First-principles data

According to PBEsol, the neutral germanium vacancy (5-fold site) in LaRuGe3 [I4mm, tetragonal] (supercell size: 25 atoms, reference: pure elements) has a defect formation energy of 2.37 eV.
At the r2SCAN level, Mg3Ir3Ga2B [P-62m, hexagonal] shows a bandgap calculated with spin–orbit coupling (SOC) of 0.00 eV.
At the r2SCAN+rVV10 level, BaPd2BiSb [P21/m] shows a density of states at the Fermi level of 0.48 per eV per atom.
According to r2SCAN, Mg30CdZnO32 [P4/mmm, tetragonal] has a total magnetic moment per atom of 0.00 Bohr magnetons per atom.